Q: What does optB88-vdW give for Hf2ZrSe3Te3 in Cm?
A: The volume of the conventional unit cell is 516.5 Å³ and the number of formula units Z is 2.

Q: What does GGA-PBEsol give for Cr1 Te2 in Pnnm, #58 (remark: not the ground state)?
A: The volume of the conventional unit cell (Z = 2) is 138.8 Å³.

Q: What does r²SCAN give for Pb1 Pd2 Sn3 in P-4m2, #115?
A: The volume of the conventional unit cell is 140.5 Å³, the number of atoms in the cell is 6 and the volume per atom is 23.41 Å³.

Q: What does r²SCAN give for DyRh2Sn in I4/mmm?
A: The volume of the conventional unit cell is 143.4 Å³, the number of atoms in the cell is 8 and the volume per atom is 17.93 Å³.

Task: estimate the PBE+D3(BJ) result for SbSCl in Pnma.
Answer: volume of the conventional unit cell 295.9 Å³ and number of formula units Z 4

Q: What does GGA-PBEsol give for F3 Mo1 N3 Te1 in Cm, #8 (remark: doubtful)?
A: The volume of the conventional unit cell (Z = 2) is 333.0 Å³.

Task: estimate the GGA-PBEsol result for WTa2V3C3 in P3m1.
Answer: volume of the conventional unit cell 107.3 Å³ and number of formula units Z 1

Q: What does GGA-PBEsol give for half-Heusler CoNbSb in F-43m?
A: The volume of the conventional unit cell is 205.5 Å³ and the number of formula units Z is 4.

Task: estimate the r²SCAN result for Ba2 Ga3 Si2 in C2/m, #12.
Answer: volume of the conventional unit cell (Z = 2) 360.2 Å³

Task: estimate the GGA-PBE result for Ge1 Mg1 N2 in R-3m, #166.
Answer: volume of the conventional unit cell (hexagonal axes, 12 atoms) 116.5 Å³

Q: What does PET-OMat-S (machine-learned potential) give for VNbO4 in I-4m2?
A: The volume of the conventional unit cell is 155.0 Å³ and the number of formula units Z is 2.

Task: estimate the rev-vdW-DF2 result for F2 Na4 Sr1 Te2 in P4/mmm, #123.
Answer: volume of the conventional unit cell (9 atoms) 285.8 Å³

Task: estimate the GGA-PBEsol result for Hf2Al3 in Fdd2.
Answer: volume of the conventional unit cell 709.6 Å³ and number of atoms in the cell 40

Q: What does r²SCAN give for Zn4CuGaAs in P4/mmm?
A: The volume of the conventional unit cell (Z = 1) is 110.4 Å³ and the volume per atom is 15.77 Å³.

Q: What does GGA-PBE give for rhombohedral BaTiO3 in R3m?
A: The volume of the conventional unit cell (hexagonal axes, 15 atoms) is 200.8 Å³.

Task: estimate the r²SCAN result for Sr2TiO(AsO4)2 in Cc.
Answer: volume of the conventional unit cell 735.3 Å³ and number of atoms in the cell 56

Task: estimate the r2SCAN+U result for Eu2Mn(BO3)2 in C2/m.
Answer: volume of the conventional unit cell 258.7 Å³, number of atoms in the cell 22 and volume per atom 11.76 Å³

Task: estimate the GGA-PBEsol result for Ge1 O4 Sr2 in I4/mmm, #139 (remark: doubtful: it relaxed to a cell whose proportions differ from the given one's by over 8%).
Answer: volume of the conventional unit cell (14 atoms) 181.0 Å³ and volume per atom 12.93 Å³

Q: What does r²SCAN give for CoPTe in Pbca?
A: The volume of the conventional unit cell (24 atoms) is 405.2 Å³.

Task: estimate the r2SCAN+rVV10 result for Ba1 Ni1 O2 in Pnma, #62.
Answer: volume of the conventional unit cell 245.6 Å³ and number of atoms in the cell 16

Q: What does r2SCAN+U give for F6 Fe1 Ir1 in R-3, #148?
A: The volume of the conventional unit cell (hexagonal axes) is 295.4 Å³ and the number of atoms in the cell is 24.

Q: What does r²SCAN give for Al1 B2 Na1 O5 in Cc, #9?
A: The volume of the conventional unit cell (Z = 4) is 450.0 Å³ and the volume per atom is 12.50 Å³.

Q: What does EAM (force field) give for Mo1 Ni5 in P-62m, #189?
A: The volume of the conventional unit cell (6 atoms) is 69.69 Å³.

Task: estimate the GGA-PBEsol result for Li2 O3 Zr1 in Cmmm, #65.
Answer: volume of the conventional unit cell (12 atoms) 127.8 Å³